Compound & Symmetry & Case & Method & Remark & Result \\
\hline
Ga₂AgAsTe₂ & I4̄m2, no. 119 & - & sX-LDA & - & calculated smallest direct gap 0.440 eV \\
TaCu₃SeS₃ & R3m, no. 160 & (112̄0) slab & r2SCAN meta-GGA & - & surface energy 0.64 J/m2 \\
CuBiP₂Se₆ & P3̄1c, no. 163 & - & HSE06 hybrid DFT & - & calculated layer band gap 1.96 eV \\
Mg4STe3 & Amm2 & - & r2SCAN+D3(BJ) & - & hole mass (harmonic mean over directions) 0.486 m_e \\
Ca2ZnN2 & I4/mmm & interstitial H & r2SCAN with HSE06 band edges & - & transition level above valence band (+1/-1) 1.13 eV; transition level below conduction band (+1/-1) 0.52 eV \\
Al₄Co₃Ru & P4/mmm, no. 123 & - & vdW-DF-cx & - & volume 12.0 Å³/atom \\
Y₂MoO₆(110)/CuInS₂(103) heterointerface & - & - & r2SCAN+rVV10 with HSE06 band edges & - & valence offset (film less substrate) -2.25 eV; conduction offset (film less substrate) -0.105 eV \\
AuCuCa₂As₂ & P6̄m2, no. 187 & - & r2SCAN meta-GGA & - & bulk modulus 69 GPa \\
ZnPtSr₂ & R3m, no. 160 & - & r2SCAN+rVV10 & - & shear modulus 11.1 GPa; Young's modulus 29.5 GPa; Poisson ratio 0.33; density 5.57 g/cm³; hydrostatic bulk modulus 25.8 GPa; universal anisotropy index 2.1 \\
FeC6O2N6H8 & C2/m & - & r2SCAN+rVV10 and HSE06 & has imaginary modes & electronic permittivity 2.65; refractive index 1.63; birefringence 0.358; reflectance below the gap 0.057; electronic polarisability 20.5 Å³ per formula unit; highest polar longitudinal frequency 3343 cm-1 \\
Ni2SbTe & P-6m2 & - & r2SCAN meta-GGA & - & volume 17.7 Å³/atom \\
Ga₅CoMg & P4/mmm, no. 123 & - & r2SCAN meta-GGA & - & unscreened plasma energy of free electrons 5.64 eV; least unscreened plasma energy over polarisations 5.53 eV; lowest plasmon 14.51 eV; plasmonic quality −ε1/ε2 at 633 nm 0.21; sunlight absorbed by an opaque piece 32 %; daylight through a 10 nm film 13 % \\
GaIn₂F₅ & C2/c, no. 15 & v_F, site (0.06, 0.31, 0.16), multiplicity 8, Wyckoff letter f & HSE06 hybrid DFT & - & transition level above valence band (+1/-1) 2.05 eV; transition level below conduction band (+1/-1) 0.86 eV \\
Ag₆BrCl₅ & P3m1, no. 156 & - & r2SCAN+rVV10 & - & energy of formation -0.55 eV/atom \\
AgSnO(PO4) & C2/c & Cr on Sn's site & r2SCAN with HSE06 band edges & further charges may be stable & emission width at 300 K (electron capture at charge 0) 0.63 eV \\
YFe3 & P63/mmc & - & r2SCAN meta-GGA & - & vibrational free energy (50 K) 31 meV/atom; vibrational free energy (100 K) 28 meV/atom; vibrational free energy (200 K) 11 meV/atom; vibrational free energy (298 K) -17 meV/atom; vibrational free energy (600 K) -146 meV/atom; vibrational free energy (1000 K) -377 meV/atom \\